Computed values

PBE0 gives the vacancy-Zn pair (V_{Ga}–Zn_{Ga}) in Ga1 In1 O4 Zn1 (space group P2/m) (alloy in an ordered configuration) (remark: the host may rearrange around Zn_Ga–v_Ga(-1)) a (-1/-3) level relative to the valence band maximum of 2.37 eV.
DFT (r2SCAN) gives Ca1 In2 La1 (space group P4/mmm) an electric field gradient Vzz at Ca of 0.62 ×10²¹ V/m², an electric field gradient asymmetry η at the calcium nucleus of 0.00, a magnitude of CQ(Ca) of 0.617 MHz, a max. NQR freq. (Ca) of 0.132 MHz, an electric field gradient Vzz at La of -6.71 ×10²¹ V/m² and an electric field gradient asymmetry η at the lanthanum nucleus of 0.00.
rVV10 predicts that CHN₅O₃ (space group Cc) (-2.4% strain along [001], no Poisson relaxation) has a theoretical electronic band gap of 2.9 eV.
DFT (r2SCAN) predicts that Mo4 Ni1 V5 (space group P4/mmm) has a density of states at the Fermi energy of 0.73 per eV per atom.
PET-OMat-S+D3(BJ) (machine-learned potential) gives a 2D slab of ordered In₀.₅Ga₀.₅S (space group Cm) (thickness of 2 layers) a cleavage energy of 0.5 J/m².
DFT (r2SCAN) predicts that H1 In1 O5 P1 Rb1 (space group P4₃2₁2) has a me* (∥ ab) of 0.47 m0 and a me*[001] of 0.44 m0.
DFT (r2SCAN) predicts that Ag2 Au1 Cu1 (space group I4/mmm) has a volume-normalised absorption cross-section of a small spherical particle in water over 400–700 nm of 35 μm²/μm³ and a volume-normalised absorption cross-section of a small spherical particle in water over 700–1350 nm of 0.76 μm²/μm³.
DFT (r2SCAN) gives F on N's site next to Li on Ga's site in wurtzite GaN (space group P63mc) a ΔE relative to the closest pair (lowest found, q = 0, d = 3.23 Å) of 1.08 eV, a ΔE relative to the closest pair (lowest found, q = 0, d = 3.73 Å) of 1.32 eV, a ΔE relative to the closest pair (lowest found, q = 0, d = 3.74 Å) of 1.33 eV and a ΔE relative to the closest pair (lowest found, q = 0, d = 4.54 Å) of 1.36 eV.
r²SCAN shifted to the HSE06 gap gives Al2 O6 Te1 (space group Pnnm) a long-wavelength index of refraction of 1.81, an ε∞ of 3.27, a real refractive index (589 nm) of 1.83, a long-wavelength birefringence of 0.111, a double refraction for 589 nm light of 0.115 and an Abbe no. of 57.
DD-RSH-CAM gives Mo substituting for vanadium (Mo_{V}) in O4 V1 Y1 (space group I4₁/amd) (remark: further charges may be stable) a ZPL for capture of a valence-band hole (initial charge state 0) of 4.64 eV, a relaxation energy E_rel (hole capture, initial charge 0) of 1.43 eV, a mean energy of the phonons coupled to hole capture by a centre of charge 0 of 89 meV, a Huang–Rhys factor S (lower bound, hole capture, q = 0) of 16.1, a classical hole capture barrier (q = 0) of 1.81 eV and a luminescence peak if a centre of charge 0 captures a hole radiatively of 3.21 eV.
r²SCAN+rVV10 gives Sn(100) grown on SrTiO₃(100) (remark: this method failed a lab check: work of separation) an interfacial work of separation of 0.60 J/m².
r²SCAN+U+rVV10 gives Ag1 Cl6 Cs1 Mn1 (space group P312) a magnitude of CQ(Cl) of 27.7 MHz and a max. NQR freq. (Cl) of 15.0 MHz.
r²SCAN with spin–orbit coupling gives Fe4Pt5Zn (space group P4/mmm) a magnetic anisotropy constant K of 4.51 MJ/m³, a magnetic anisotropy field HK of 9.4 T, a κ (magnetic hardness) of 1.98, a theoretical maximum energy product of 288 kJ/m³ and a spin magnetization μ₀M of 1.20 T.
hybrid DFT (HSE06) predicts that a Ge1 Hg1 Te4 Tl2(100) slab (space group I-42m) (8.3 Å thick film) has a surface ionization potential of 5.6 eV.
r²SCAN+rVV10 gives glassy Zr₀.₆₁Si₀.₃₉O₂ (remark: a learned potential made the glass; this method failed its lab check; its conductivities tend to be low) a vibrational thermal conductivity at 600 K in the Allen–Feldman model of 1.00 W/(m K).
DFT (r2SCAN) predicts that C2 In3 S2 Sc1 (space group R-3m) has a theoretical electronic band gap of 0.0 eV.